AgIn12Bi3 (P4/mmm)
functional: r²SCAN
interband ε2 (3 eV): 8.8
interband ε2 (5 eV): 2.1

Ca2Si9B36C (Cm)
functional: r²SCAN
shear modulus: 114 GPa
Young's modulus: 277 GPa
Poisson ratio: 0.22
density: 2.50 g/cm³
hydrostatic bulk modulus: 165 GPa
universal anisotropy index: 0.20

WAs2Te2 (R3m)
functional: r²SCAN+rVV10
volume: 25.6 Å³/atom

Li2Mn3GaO8 (C2/m)
functional: r²SCAN+U
electrons per atom (filled shells, O 2p): 5.0
band centre from the valence band top (filled shells, O 2p): -4.03 eV